{"compound": "cubic sodium molybdate", "experimental value": "static permittivity = 4.1 (ceramic, microwave, 13.394 GHz)", "method": "PBEsol", "static relative permittivity": 6.4}
{"compound": "CuAs2Cl", "space_group": "R3m", "method": "r2SCAN", "static relative permittivity": 9.4}
{"compound": "Li2MgBr4", "space_group": "I-42m", "method": "r2SCAN+rVV10", "static relative permittivity": 4.4}
{"compound": "zinc blende boron arsenide", "method": "PBEsol", "static relative permittivity": 10.0}